DFT results

Compound, Symmetry, Method, Result
TlAg3O3, R-3c, r²SCAN, "unit cell volume (hexagonal axes, 42 atoms) 698.9 Å³; volume per atom 16.64 Å³"
Ba₃Se₂Te, P3̄m1, TM, unit cell volume (6 atoms) 228.4 Å³
IrCo2NiSi8, R3m, GFN1-xTB (tight binding), unit cell volume (hexagonal axes) 527.2 Å³; number of formula units Z 3
Ti₂MoNi, P4/mmm, MACE-MPA-0 (machine-learned potential), unit cell volume (Z = 1) 59.34 Å³
BaPtIn₂, Cmcm, r²SCAN, unit cell volume (16 atoms) 433.4 Å³
NbVC, I4̄2d, PET-MAD-S 1.6 (machine-learned potential), unit cell volume (Z = 8) 304.4 Å³; volume per atom 12.68 Å³
TiWIrAl₃, Amm2, r²SCAN, unit cell volume (Z = 2) 177.9 Å³; volume per atom 14.83 Å³
Ir₃Si, I4/mcm, rSCAN, unit cell volume (Z = 4) 220.8 Å³
MnRh2Ti, Fm-3m, GGA-PBEsol, unit cell volume (Z = 4) 222.8 Å³; volume per atom 13.92 Å³
LaScNi₂Sn₂, P3̄m1, SOGGA, unit cell volume (Z = 1) 120.8 Å³
K₂ZnSe₂, Ibam, r²SCAN+rVV10, unit cell volume 574.2 Å³; number of formula units Z 4
Rb₄OBr₂, I4/mmm, r²SCAN, unit cell volume (14 atoms) 512.9 Å³
ZrSi₃C₄, Amm2, GFN1-xTB (tight binding), unit cell volume (16 atoms) 199.4 Å³
Au₃InBi, P2₁/c, r²SCAN+rVV10, unit cell volume (Z = 4) 444.2 Å³
KBH₄ (potassium tetrahydroborate), P4₂/nmc, "PET-OMat (a learned potential that was trained on PBE), at its own relaxed structure and not DFT's", unit cell volume 150.8 Å³; number of formula units Z 2
InTi4N5, R-3m, r²SCAN, unit cell volume (hexagonal axes) 329.1 Å³; number of formula units Z 3; volume per atom 10.97 Å³